DFT-PBEsol run on intermetallic TaPt2Ni (I4/mmm, tetragonal) finished: lowest zone-center optical phonon frequency (negative if imaginary) = 121.1 cm⁻¹, phonon contribution to the basal-plane electrical resistivity at room temperature = 10.37 uOhm cm, 300 K lattice-scattering resistivity along c = 8.085 uOhm cm, electron-phonon interaction constant lambda = 0.169, electron MFP at room temperature = 14.11 nm
MACE-MPA-0 (machine-learned potential) run on intermetallic TiCuAl (P4/nmm, tetragonal) finished: lowest zone-center optical phonon frequency (negative if imaginary) = 115.7 cm⁻¹
DFT (r2SCAN) run on Pb3Sn3S2Se4 (P-3m1), +1.5% uniaxial strain along [1-100] finished: lowest zone-center optical phonon frequency (negative if imaginary) = -53.52 cm⁻¹
DFT-PBEsol run on Na2ZnSnSTe3 (Cm) finished: lowest zone-center optical phonon frequency (negative if imaginary) = 32.22 cm⁻¹
DFT (r2SCAN) run on intermetallic Au6LiAg (Cmmm, orthorhombic) finished: lowest zone-center optical phonon frequency (negative if imaginary) = 50.49 cm⁻¹
WC run on intermetallic TaCu3 (Pm-3m, cubic), lattice parameters set to VCu3 values finished: lowest zone-center optical phonon frequency (negative if imaginary) = 130.1 cm⁻¹
PET-OMat-S (machine-learned potential) run on intermetallic TaWMo4 (Cmmm, orthorhombic), (010) biaxial strain, ε = -3% finished: lowest zone-center optical phonon frequency (negative if imaginary) = 136.7 cm⁻¹
SevenNet-l3i5 (machine-learned potential) run on lead tin titanium oxide Pb2SnTiO6 (R3m, rhombohedral) finished: lowest zone-center optical phonon frequency (negative if imaginary) = -73.57 cm⁻¹